DFT results

amorphous GeTeSe (atomic ratio Ge:Te:Se = 44:21:35); r2SCAN+rVV10 (remark: a learned potential made the glass; this method failed its lab check; its conductivities tend to be low); Allen–Feldman thermal conductivity κ_AF at T = 100 K: 0.154 W m-1 K-1; Allen–Feldman thermal conductivity κ_AF at T = 150 K: 0.163 W m-1 K-1; Allen–Feldman thermal conductivity κ_AF at T = 200 K: 0.166 W m-1 K-1; Allen–Feldman thermal conductivity κ_AF at T = 250 K: 0.168 W m-1 K-1; Allen–Feldman thermal conductivity κ_AF at T = 400 K: 0.170 W m-1 K-1; Allen–Feldman thermal conductivity κ_AF at T = 500 K: 0.171 W m-1 K-1
ZrTiO₄ [P1]; r2SCAN; mean Zr Bader volume: 10.0 Å^3; mean Ti Bader volume: 7.0 Å^3; mean O Bader volume: 12.2 Å^3